Calculated properties

Ba₄Zn₄N [I4/mmm, no. 139] | r2SCAN | wavelength (dip in reflectance) 590 nm | reflectance (dip in reflectance) 30 %
Sc₃Ru₃Sn₂Si [P-62m, no. 189] | r2SCAN | wavelength (dip in reflectance) 540 nm | reflectance (dip in reflectance) 46 %
ZrCu₂Al₄ [P2₁/m, no. 11] | r2SCAN | wavelength (dip in reflectance) 650 nm | reflectance (dip in reflectance) 54 %
Y2AlSn [Amm2] | r2SCAN | wavelength (dip in reflectance) 460 nm | reflectance (dip in reflectance) 37 %
ZrPdCuAl [P63mc] | r2SCAN | wavelength (dip in reflectance) 750 nm | reflectance (dip in reflectance) 34 %
HfGeSe [P4/nmm, no. 129] | r2SCAN | wavelength (dip in reflectance) 630 nm | reflectance (dip in reflectance) 39 %
BaMg₂Au [Cmcm, no. 63] | r2SCAN | wavelength (dip in reflectance) 580 nm | reflectance (dip in reflectance) 52 %
Y₂Cu₂Ag [Cmmm, no. 65] | r2SCAN | wavelength (dip in reflectance) 430 nm | reflectance (dip in reflectance) 39 %
Pd₃VTe₄ [P-43m, no. 215] | r2SCAN+rVV10 | wavelength (dip in reflectance) 620 nm | reflectance (dip in reflectance) 35 %
CeCo4B4-type YRh₄B₄ | r2SCAN | wavelength (dip in reflectance) 510 nm | reflectance (dip in reflectance) 49 %
Hf₂ZrCu₄Ge₄ [Immm, no. 71] | r2SCAN | wavelength (dip in reflectance) 700 nm | reflectance (dip in reflectance) 46 %
ScRuPtAl [F-43m, no. 216] | r2SCAN | wavelength (dip in reflectance) 480 nm | reflectance (dip in reflectance) 38 %
Ag5S2F2 [C2/m] | r2SCAN | wavelength (dip in reflectance) 620 nm | reflectance (dip in reflectance) 14 %
NdNiGe3 [Cmmm] | r2SCAN | wavelength (dip in reflectance) 400 nm | reflectance (dip in reflectance) 46 %
ScIrPtGa [Pmmm, no. 47] | r2SCAN | wavelength (dip in reflectance) 550 nm | reflectance (dip in reflectance) 47 %
Y4RhIn3 [P4/mmm] | r2SCAN | wavelength (dip in reflectance) 570 nm | reflectance (dip in reflectance) 49 %
MgZr₅In₃ [P6₃/mcm, no. 193] | r2SCAN | wavelength (dip in reflectance) 520 nm | reflectance (dip in reflectance) 49 %
Sc₂PtCu₂AuAl₂ [P-4m2, no. 115] | r2SCAN | wavelength (dip in reflectance) 420 nm | reflectance (dip in reflectance) 32 %
Sr₂Zn₃Sn [Fmmm, no. 69] | r2SCAN | wavelength (dip in reflectance) 440 nm | reflectance (dip in reflectance) 32 %
LuAgSi [P-62m] | r2SCAN | wavelength (dip in reflectance) 570 nm | reflectance (dip in reflectance) 46 %
ScRh3 [P63/mmc] | r2SCAN | wavelength (dip in reflectance) 400 nm | reflectance (dip in reflectance) 55 %
PdAu₂O₄ [P4/ncc, no. 130] | r2SCAN | wavelength (dip in reflectance) 580 nm | reflectance (dip in reflectance) 31 %
ZrTi6Mo2 [P-3m1] | r2SCAN | wavelength (dip in reflectance) 440 nm | reflectance (dip in reflectance) 51 %
inverse perovskite Sc₃AlN | r2SCAN | wavelength (dip in reflectance) 570 nm | reflectance (dip in reflectance) 48 %